Calculated properties

4H-silicon carbide [P6_3mc], boron–hydrogen defect pair (B_C–H_i) by r2SCAN meta-GGA → Eb (B_C^- + H_i^+ → (B_C-H_i)^0, energy cost of separating the pair) 1.69 eV, Eb (B_C^- + H_i^- → (B_C-H_i)^2-, energy cost of separating the pair) -0.53 eV